First-principles data

## orthorhombic Na2PdSe2 in #36, CB electrons
HSE06+SOC results
thermopower S with 1e+18 carriers/cm³ at 900 K: -697 μV/K
thermopower S with 1e+19 carriers/cm³ at 900 K: -499 μV/K
thermopower S with 1e+20 carriers/cm³ at 900 K: -303 μV/K
thermopower S with 1e+21 carriers/cm³ at 900 K: -127 μV/K

## orthorhombic AlTiTaN4 in #74
r²SCAN results
ρ: 6.75 g/cm3
energy of cohesion: 6.47 eV/atom

## hexagonal Mg14CuBi in #187
r²SCAN results
E_f: 0.01 eV/atom

## orthorhombic SrFeAl2 in #63
MACE-MPA-0 (machine-learned potential) results
remark: not the ground state; without LO-TO splitting
maximum zone-center phonon frequency (no LO-TO splitting): 284 cm^-1